r2SCAN meta-GGA run on Mg₅Al₂Sn intermetallic (space group #140) finished: density of states at the Fermi level with spin-orbit coupling = 0.45 per eV per atom
r2SCAN meta-GGA run on Mg3HfPt2 (space group Pmc21) finished: density of states at the Fermi level with spin-orbit coupling = 0.46 per eV per atom, cohesive energy with SOC = 4.33 eV per atom
r2SCAN meta-GGA run on TaFeIrPt intermetallic (space group #47) finished: density of states at the Fermi level with spin-orbit coupling = 0.34 per eV per atom, cohesive energy with SOC = 6.45 eV per atom
r2SCAN meta-GGA run on SnSc₄N₂S (space group #187) finished: density of states at the Fermi level with spin-orbit coupling = 0.34 per eV per atom
r2SCAN meta-GGA run on MoNiPt₄ intermetallic (space group #13) finished: density of states at the Fermi level with spin-orbit coupling = 0.71 per eV per atom
r2SCAN meta-GGA run on DyIrGe (dysprosium iridium germanide) (space group #62) finished: density of states at the Fermi level with spin-orbit coupling = 0.32 per eV per atom
r2SCAN meta-GGA run on La₃PdSn₂ intermetallic (space group #62) finished: density of states at the Fermi level with spin-orbit coupling = 0.39 per eV per atom
r2SCAN meta-GGA run on Ca2Pd4AgSn3 (space group P-4m2) finished: density of states at the Fermi level with spin-orbit coupling = 0.45 per eV per atom
r2SCAN meta-GGA run on V₁₂PtSi₃ (vanadium platinum silicide) (space group #47) finished: density of states at the Fermi level with spin-orbit coupling = 0.96 per eV per atom, cohesive energy with SOC = 5.18 eV per atom
r2SCAN meta-GGA run on TmPt₂Si₂ (thulium platinum silicide) (space group #139) finished: density of states at the Fermi level with spin-orbit coupling = 0.51 per eV per atom
r2SCAN meta-GGA run on Ra₂AmIrO₆ (radium americium iridium oxide) (space group #225) finished: density of states at the Fermi level with spin-orbit coupling = 0.24 per eV per atom
r2SCAN meta-GGA run on Y₂Pt₂Sn intermetallic (space group #127) finished: density of states at the Fermi level with spin-orbit coupling = 0.43 per eV per atom